DFT results

Calculations on TiAu2Sn in P4/mmm with PBEsol yield a resistivity times mean free path, ρλ (mean over directions) of 11.97 10⁻¹⁶ Ω m², a resistivity times mean free path, ρλ (in the basal plane) of 13.95 10⁻¹⁶ Ω m², a resistivity times mean free path, ρλ (along c) of 9.322 10⁻¹⁶ Ω m², a Poisson's ratio (Hill average) of 0.360, a longitudinal speed of sound in a polycrystal of 3.886 km/s and a transverse speed of sound in a polycrystal of 1.815 km/s.